Simulation summary

NbNi<sub>2</sub>Al [No. 123]
functional: r²SCAN+rVV10
unit cell volume: 51.00 Å³
number of atoms in the cell: 4

TaRh [No. 63]
functional: PET-MAD-S 1.6 (machine-learned potential)
unit cell volume: 127.5 Å³
number of formula units Z: 4
volume per atom: 15.93 Å³

In<sub>2</sub>AlP<sub>3</sub> [No. 36]
functional: r²SCAN+rVV10
cell volume (Z = 4): 567.9 Å³

Zr<sub>6</sub>BeSb<sub>2</sub> [No. 189]
functional: r²SCAN
unit cell volume (Z = 1): 192.2 Å³

Y<sub>7</sub>AlTcSi<sub>7</sub>O<sub>28</sub> [No. 1]
functional: r²SCAN
unit cell volume (44 atoms): 553.1 Å³
volume per atom: 12.57 Å³

LiAgI2O6 [P3]
functional: PBE
cell volume: 169.0 Å³
number of atoms in the cell: 10

Hf<sub>5</sub>Sn<sub>3</sub> [No. 193]
functional: PBEsol
conventional cell volume: 340.8 Å³
number of atoms in the cell: 16

Sc<sub>5</sub>Ni<sub>2</sub>Ir [No. 140]
functional: r²SCAN
unit cell volume (Z = 4): 592.0 Å³

Ag2BiGaSe4 [C2/m]
functional: r²SCAN
cell volume V: 359.9 Å³
number of atoms in the cell: 16

Nb<sub>2</sub>SeO<sub>6</sub> [No. 4]
functional: r²SCAN+rVV10
cell volume: 1000 Å³
number of atoms in the cell: 72
volume per atom: 13.89 Å³

Rb2TeCl4Br2 [I4/mmm]
functional: r²SCAN+SOC
unit cell volume: 581.3 Å³
number of formula units Z: 2

LiZnP [No. 129]
functional: r²SCAN
unit cell volume (6 atoms): 96.96 Å³
volume per atom: 16.16 Å³